compound, space group, case, theory, remark, E_form [eV]
Ag2 Ge1 Ra1 S4, I-42m, "V_Ag⁰, Ag-rich conditions", r2SCAN+rVV10, -, 0.37
barium indium arsenide (BaIn2As2), P2/m, "V_As⁰, Wyck. 2n, frac. coords [0.23, 0.5, 0.03], μ at the As-rich limit", r2SCAN+rVV10, -, 2.72
molybdenum nickel boride (MoNiB2), Pnma, "V_Ni⁰, 32-atom supercell, referenced to the pure elements", r²SCAN, -, 1.59
Se3 Te1 Ti1 Zr1, Pm, "V_Se⁰ (site 3 of 6), 24-atom supercell, referenced to the pure elements", r2SCAN+D3(BJ), -, 3.60
W-Ir-Zn compound W2Ir3Zn, P4/mmm, "W_Zn⁰, 24-atom supercell, referenced to the pure elements", optPBE-vdW, doubtful: it includes the strain energy of another functional's geometry, 0.97
A15 niobium-germanium, -, "V_Ge⁰, Ge-rich conditions", r²SCAN, ends as Nb on Ge's site beside a vacancy of Nb, 2.91
In1 Si1 Te1, R-3m, "V_Te⁰, Te-rich conditions", r2SCAN+rVV10, -, 1.55
La-Ru-Ni compound La2Ru3Ni, R-3m, "V_Ni⁰, 24-atom supercell, referenced to the pure elements", GGA-PBEsol, -, 1.67
InGaSb2, I-42d, "neutral Ga vacancy, Ga-rich", r2SCAN+rVV10, -, 2.12
hafnium pentatelluride, Cmcm, "V_Te⁰, Wyckoff site 8f, x = 0, y = 0.43, z = 0.65, Te-rich chemical potential", r2SCAN+rVV10, -, 0.78
Al3 As2 In1 Sb2, R3m, "Sb_Al⁰ (next to 1 As and 3 Sb), 32-atom supercell, referenced to the pure elements", AM05, doubtful: it includes the strain energy of another functional's geometry, 1.75
barium gallium oxide (Ba4Ga2O), P21/m, "Ga_i⁰, 28-atom supercell, referenced to the pure elements", GGA-PBEsol, -, -0.90
NbCuSe2, P63mc, "neutral Nb vacancy, 32-atom cell, from the pure elements", MS1, doubtful: it includes the strain energy of another functional's geometry, 3.06